When Mn2Ni3Ga (Cmmm, no. 65) is calculated with r2SCAN, the largest atomic magnetic moment is 3.71 μB, the spontaneous magnetization is 1.52 T, the absolute spin polarisation at the Fermi level is 7 % and the E(lowest non-FM order) − E(FM) is 23 meV per magnetic atom.

We ran r2SCAN on LaPt2GaAl (P4/nmm, no. 129) and found that its average volume per atom is 19.5 Å³/atom.

We ran r2SCAN+rVV10 on glassy SbTe (atomic ratio Sb:Te = 42:58) (remark: a learned potential made the glass) and found that its harmonic phonon specific heat at 100 K is 0.169 J g⁻¹ K⁻¹, its harmonic phonon specific heat at 150 K is 0.184 J g⁻¹ K⁻¹, its harmonic phonon specific heat at 200 K is 0.191 J g⁻¹ K⁻¹, its harmonic phonon specific heat at 250 K is 0.194 J g⁻¹ K⁻¹, its harmonic phonon specific heat at 300 K is 0.195 J g⁻¹ K⁻¹ and its harmonic phonon specific heat at 400 K is 0.197 J g⁻¹ K⁻¹.

We ran optB88-vdW on Mo4Si2P7 (R3m, no. 160) and found that its average volume per atom is 16.8 Å³/atom.